Computed values

tetragonal Ba5Te4I6 (P4/n, No. 85); r2SCAN+rVV10; magnetization M: 0.00 μ_B/atom
La4AsP2 (I-42d); DFT (r2SCAN); magnetization M: 0.00 μ_B/atom
Cs2Zr2O5 (C2/m); r2SCAN+rVV10; magnetization M: 0.00 μ_B/atom
tetragonal KMnGa2As (P4/nmm, No. 129); DFT (PBE); magnetization M: 0.00 μ_B/atom